Th3SnB in Pm-3m by r²SCAN+rVV10 → net moment m per formula unit 0.00 μ_B
BaCu16Hg7Ge8S32 in P-42m by r²SCANh → total spin moment 0.00 μB per formula unit
NbCoNiRu in Pmmm by r2SCAN → total magnetic moment per formula unit 1.50 μB
NbMn₂AlC₂ in P6₃/mmc by r2SCAN → magnetic moment 0.00 μB/formula unit
Pr2Pt2In in P4/mbm by PBEsol (remark: 4f moments left out) → total magnetic moment 0.00 μB/formula unit
Ag₂FeGeSe₄ in Pmn2₁ by r2SCAN → magnetic moment per formula unit 0.00 μB
Sr₃(BO₃)₂ in Pnnm by r2SCAN → magnetic moment 0.00 μB/formula unit
Cs₂Pt in P3̄m1 by r2SCAN → M_tot 0.00 μB per formula unit